r2SCAN+D3(BJ) run on Mg2SiGePSb3 (P1) (remark: doubtful) finished: εs = 13.1
DFT (PBEsol) run on BaZnCO3F2 (P63/m) finished: εs = 12.6